Calculated properties

* NbFeAs (F-43m, #216): r²SCAN 11 component of the elastic stiffness tensor in Voigt notation 356 GPa, 12 component of the elastic stiffness tensor in Voigt notation 126 GPa, 44 component of the elastic stiffness tensor in Voigt notation 99.4 GPa
* CdSn2F6·6H2O (P-1, #2): r2SCAN+rVV10 11 component of the elastic stiffness tensor in Voigt notation 25.8 GPa, 12 component of the elastic stiffness tensor in Voigt notation 11.5 GPa, 13 component of the elastic stiffness tensor in Voigt notation 14.4 GPa, 22 component of the elastic stiffness tensor in Voigt notation 22.1 GPa, 23 component of the elastic stiffness tensor in Voigt notation 12.5 GPa, 33 component of the elastic stiffness tensor in Voigt notation 26.9 GPa
* YPd4Ga6 (P-6m2, #187): r²SCAN 11 component of the elastic stiffness tensor in Voigt notation 149 GPa, 12 component of the elastic stiffness tensor in Voigt notation 112 GPa, 13 component of the elastic stiffness tensor in Voigt notation 108 GPa, 33 component of the elastic stiffness tensor in Voigt notation 164 GPa, 44 component of the elastic stiffness tensor in Voigt notation 36.8 GPa
* ordered Mg0.5Zn0.5Se (Pna21, #33): r2SCAN+rVV10 11 component of the elastic stiffness tensor in Voigt notation 88.0 GPa, 12 component of the elastic stiffness tensor in Voigt notation 47.9 GPa, 13 component of the elastic stiffness tensor in Voigt notation 37.9 GPa, 22 component of the elastic stiffness tensor in Voigt notation 87.7 GPa, 23 component of the elastic stiffness tensor in Voigt notation 39.5 GPa, 33 component of the elastic stiffness tensor in Voigt notation 99.2 GPa
* SrIrO4 (Cmc21, #36): r²SCAN 44 component of the elastic stiffness tensor in Voigt notation 14.3 GPa, 55 component of the elastic stiffness tensor in Voigt notation 90.5 GPa, 66 component of the elastic stiffness tensor in Voigt notation 45.1 GPa
* SrGeV2O8 (C2/c): r²SCAN 46 component of the elastic stiffness tensor in Voigt notation 6.4 GPa
* BaSr2RhO6 (P21/c): r²SCAN 44 component of the elastic stiffness tensor in Voigt notation 33.8 GPa, 55 component of the elastic stiffness tensor in Voigt notation 43.2 GPa, 66 component of the elastic stiffness tensor in Voigt notation 34.2 GPa, 15 component of the elastic stiffness tensor in Voigt notation -1.5 GPa, 25 component of the elastic stiffness tensor in Voigt notation -12.9 GPa, 35 component of the elastic stiffness tensor in Voigt notation 13.7 GPa
* Cu9Ag (P4/mmm, #123): r²SCAN 11 component of the elastic stiffness tensor in Voigt notation 239 GPa, 12 component of the elastic stiffness tensor in Voigt notation 87.3 GPa, 13 component of the elastic stiffness tensor in Voigt notation 139 GPa, 33 component of the elastic stiffness tensor in Voigt notation 177 GPa, 44 component of the elastic stiffness tensor in Voigt notation 80.9 GPa, 66 component of the elastic stiffness tensor in Voigt notation 35.5 GPa
* ordered Mg0.8Cd0.2S (I-4m2, #119): r²SCAN 11 component of the elastic stiffness tensor in Voigt notation 94.2 GPa, 12 component of the elastic stiffness tensor in Voigt notation 33.7 GPa, 13 component of the elastic stiffness tensor in Voigt notation 52.7 GPa, 33 component of the elastic stiffness tensor in Voigt notation 73.5 GPa, 44 component of the elastic stiffness tensor in Voigt notation 30.3 GPa, 66 component of the elastic stiffness tensor in Voigt notation 11.4 GPa
* Rh2Cu2Zn3 (R-3m, #166): r²SCAN 11 component of the elastic stiffness tensor in Voigt notation 279 GPa, 12 component of the elastic stiffness tensor in Voigt notation 126 GPa, 13 component of the elastic stiffness tensor in Voigt notation 105 GPa, 33 component of the elastic stiffness tensor in Voigt notation 269 GPa, 44 component of the elastic stiffness tensor in Voigt notation 36.6 GPa, 14 component of the elastic stiffness tensor in Voigt notation 36.2 GPa
* anhydrous carnotite (KUVO6): r²SCAN 11 component of the elastic stiffness tensor in Voigt notation 35.4 GPa, 12 component of the elastic stiffness tensor in Voigt notation 28.0 GPa, 13 component of the elastic stiffness tensor in Voigt notation 21.2 GPa, 22 component of the elastic stiffness tensor in Voigt notation 105 GPa, 23 component of the elastic stiffness tensor in Voigt notation 44.8 GPa, 33 component of the elastic stiffness tensor in Voigt notation 103 GPa
* Fe5Ni6Ge (Immm): r²SCAN 11 component of the elastic stiffness tensor in Voigt notation 230 GPa, 12 component of the elastic stiffness tensor in Voigt notation 162 GPa, 13 component of the elastic stiffness tensor in Voigt notation 142 GPa, 22 component of the elastic stiffness tensor in Voigt notation 292 GPa, 23 component of the elastic stiffness tensor in Voigt notation 158 GPa, 33 component of the elastic stiffness tensor in Voigt notation 226 GPa
* C4H8ClLiO2 (P212121, #19): r2SCAN+rVV10 11 component of the elastic stiffness tensor in Voigt notation 20.2 GPa, 12 component of the elastic stiffness tensor in Voigt notation 9.6 GPa, 13 component of the elastic stiffness tensor in Voigt notation 11.9 GPa, 22 component of the elastic stiffness tensor in Voigt notation 15.9 GPa, 23 component of the elastic stiffness tensor in Voigt notation 10.5 GPa, 33 component of the elastic stiffness tensor in Voigt notation 33.9 GPa
* Sc2AsSe (P63/mmc, #194): r²SCAN 11 component of the elastic stiffness tensor in Voigt notation 154 GPa, 12 component of the elastic stiffness tensor in Voigt notation 49.1 GPa, 13 component of the elastic stiffness tensor in Voigt notation 57.5 GPa, 33 component of the elastic stiffness tensor in Voigt notation 167 GPa, 44 component of the elastic stiffness tensor in Voigt notation 71.1 GPa
* VCuGaAl (Pmmm, #47): r²SCAN 44 component of the elastic stiffness tensor in Voigt notation 111 GPa, 55 component of the elastic stiffness tensor in Voigt notation 89.9 GPa, 66 component of the elastic stiffness tensor in Voigt notation 103 GPa
* Ca2Ir2In (Immm, #71): r²SCAN 44 component of the elastic stiffness tensor in Voigt notation 23.1 GPa, 55 component of the elastic stiffness tensor in Voigt notation 45.6 GPa, 66 component of the elastic stiffness tensor in Voigt notation 49.0 GPa